First-principles data

Crystal, Space group, Case, Functional, Remark, Result
NaP15, P-1, self-trapped hole, r2SCAN+rVV10, -, trapping energy 0.07 eV; level above valence band 0.21 eV; distortion energy 0.14 eV
WS2, P-6m2, self-trapped electron polaron, r2SCAN+rVV10, no self-trapped carrier was found, trapping energy 0.00 eV
In2AlAs3, I-4m2, hole trapped by its own lattice distortion, r2SCAN+rVV10, no self-trapped carrier was found, trapping energy 0.00 eV
Cd2ZnSe3, Imm2, hole trapped by its own lattice distortion, r2SCAN+rVV10, no self-trapped carrier was found, trapping energy 0.00 eV